Computed values

Task: estimate the Boltzmann equation in PET-OMat, on a structure that the potential relaxed and DFT didn't result for MgMnB2O6 (R-3) (temperature: 300).
Answer: mean lattice thermal conductivity κL at room temperature (BTE, machine learning potential) 18.04 W/m·K, κph at room temperature along the most thermally conductive direction, from the BTE using a machine learning potential (MLP) 21.24 W/m·K, LTC in the most thermally resistive direction at room temperature from the phonon Boltzmann equation with MLIP force constants 11.64 W/m·K, highest-to-lowest directional ratio of lattice thermal conductivity κl at room temperature obtained by solving the BTE with a machine learning potential (MLP) 1.82, average lattice thermal conductivity without isotope scattering at room temperature from the Boltzmann transport equation with a machine-learned interatomic potential 18.43 W/m·K and mode-averaged relative phonon linewidth ⟨Γ/ω⟩ (MLFF + BTE, 300 K) 0.80 %

Task: estimate the Boltzmann equation in PET-OMat, on a structure that the potential relaxed and DFT didn't result for Ni3Ga4P6O24 (P-1) (temperature: 300, grain: 20).
Answer: mean lattice thermal conductivity κL at room temperature (BTE, machine learning potential) 2.04 W/m·K, κph at room temperature along the most thermally conductive direction, from the BTE using a machine learning potential (MLP) 2.60 W/m·K, LTC in the most thermally resistive direction at room temperature from the phonon Boltzmann equation with MLIP force constants 1.48 W/m·K, highest-to-lowest directional ratio of lattice thermal conductivity κl at room temperature obtained by solving the BTE with a machine learning potential (MLP) 1.76, average lattice thermal conductivity without isotope scattering at room temperature from the Boltzmann transport equation with a machine-learned interatomic potential 2.04 W/m·K and mode-averaged relative phonon linewidth ⟨Γ/ω⟩ (MLFF + BTE, 300 K) 2.59 %